According to SevenNet-l3i5 (machine-learned potential), TaNbO5 [Amm2] has a unit cell volume of 200.1 Å³ and a number of atoms in the cell of 14.
At the DFT (r2SCAN) level, Ge2MgPdY [I-4m2, tetragonal] shows a unit cell volume (Z = 2) of 188.3 Å³ and a volume per atom of 18.83 Å³.